Simulation summary

Task: estimate the r2SCAN with the coupling to phonons result for cubic RuCu7H6 [Fm-3m] (spin-orbit: if heavy).
Answer: Sommerfeld coefficient γ (r2SCAN, SOC-corrected where applicable) 10.67 mJ/(mol K²)

Task: estimate the r2SCAN with the coupling to phonons result for orthorhombic YTcRu [Cmcm].
Answer: Sommerfeld coefficient γ (r2SCAN, SOC-corrected where applicable) 7.23 mJ/(mol K²)